Calculated properties

- orthorhombic Bi2SiO5 [Cmc21]: HSE06 with spin-orbit coupling HSE06 band gap including spin-orbit coupling 3.73 eV, HSE06 spin splitting at the valence band maximum 0.000 meV, linear spin-splitting coefficient at the valence band maximum (HSE06) 0.10 eV Å, Rashba-like share of the spin pattern at the top of the valence band (HSE06 hybrid functional) 83 %, HSE06 share of the spin texture along one axis near the VBM 87 %, overall uniaxial spin fraction at the valence band maximum in HSE06 87 %
- Cs2BeCrSe4 [Fddd]: r²SCAN+SOC magnetic anisotropy constant K 0.012 MJ/m³, magneto-crystalline anisotropy energy E_MCA 0.019 meV per magnetic atom, spin magnetisation 0.09 T
- NaTl2AgSe2 [Ibam]: r²SCAN+rVV10 NN Ag–Se separation 2.77 Å, NN Na–Se separation 2.86 Å, NN Tl–Se separation 3.22 Å
- Mn2Fe [Cmcm]: r²SCAN+SOC spin magnetisation 0.70 T
- Al2Ga2Mg [I4/mmm], neutral V_Mg defect, 45-atom supercell: r²SCAN+SOC density of electronic states g(E) within roughly 0.4 eV on either side of the Fermi level 0.265 states/eV per atom
- C18H13Br3N2O [P-1]: r²SCAN+rVV10 VB1–VB2 splitting 0.00 eV
- NdCsP4O12 [P21]: r²SCAN elastic tensor component C44 34.9 GPa, elastic tensor component C55 26.0 GPa, elastic tensor component C66 29.0 GPa, elastic tensor component C15 2.6 GPa, elastic tensor component C25 9.1 GPa, elastic tensor component C35 -1.4 GPa
- amorphous Zr16.8Al11.1Hf3.9Y3.9O64.2: r²SCAN+rVV10 (remark: a learned potential made the glass) mean Z*_Al 2.97 e, mean Z*_Hf 4.89 e, mean Z*_O -2.35 e, mean Z*_Y 3.89 e, mean Z*_Zr 4.93 e
- I4/mcm Pt3Ge(211) on P63/mmc NiSb(10-10): r²SCAN+rVV10 work of separation 2.14 J/m2, smallest cross-interface atomic separation 2.39 Å, ΔΦ (Pt3Ge relative to NiSb) 0.537 eV
- Sr2Ag3Au2 [C2/m]: r²SCAN enthalpy of formation -0.5 eV atom⁻¹
- SiGe3O8 [C2/m]: GGA-PBEsol (remark: without LO-TO splitting) ω_max(Γ) 843 1/cm
- MgCu2SiSe3S [Cm]: Boltzmann equation in r²SCAN proportion of κ_L due to wave-like phonon tunnelling at 300 K (Boltzmann equation, r2SCAN) 2.28 %, κ_ph anisotropy ratio (max/min, 300 K, r2SCAN-BTE) 1.14, lattice contribution to the thermal conductivity along the least conducting axis at 300 K, calculated by solving the BTE with the r²SCAN functional 4.34 W/m·K, average relative linewidth ⟨Γ/ω⟩ at 300 K from the r2SCAN phonon Boltzmann equation 2.53 %, κ_l,avg at T = 300 K (r²SCAN) 4.6 W/m·K
- Sn4AsSe7 [Cm], 119Sn Mössbauer effect: r²SCAN+rVV10 ⟨δ⟩ relative to CaSnO3 or SnO2 2.75 mm/s
- FeS2O8 [C2/m]: r²SCAN+U+rVV10 average Fe Bader charge 2.02 e, average S Bader charge 4.00 e, average O Bader charge -1.25 e
- AcPb2NaSe4 [I4/mmm]: r²SCAN+rVV10 (remark: without LO-TO splitting) ω_max(Γ) 155 1/cm
- orthorhombic NiMo2B2: r²SCAN elastic tensor component C11 539 GPa, elastic tensor component C12 209 GPa, elastic tensor component C13 237 GPa, elastic tensor component C22 560 GPa, elastic tensor component C23 157 GPa, elastic tensor component C33 537 GPa
- HgPbSn2Te4 [P2/m]: DFT-LDA atomic volume 30 A^3/atom
- NbMo2TiC4 [C2/m], (010)-oriented surface, 7.7 Å thin film: HSE density of electronic states g(E) within roughly 0.2 eV on either side of the Fermi level 0.362 states/eV per atom
- C12H12Cl2CuN2O10 [P-1]: r²SCAN+rVV10 computed band gap 2.1 eV
- AsS2 [P21], As 3d5/2 core level: HSE BE relative to the VBM 41.41 eV
- Be13Np [Fm-3c]: r²SCAN average Np Bader charge 1.24 e, average Be Bader charge -0.10 e
- ZnAuScCa [P4mm]: r²SCAN hyperbolic spectral bandwidth Δ(ħω) 0.00 eV, avg. Im ε_inter for λ from 800 to 2500 nm 29
- Mg6GeO8 [Fm-3m], under biaxial strain of +0.8% in the (001) plane: r²SCAN atomic volume 10 A^3/atom
- TiNbRu2 [Cmmm], (120) surface: r²SCAN vacuum work function 4.5 eV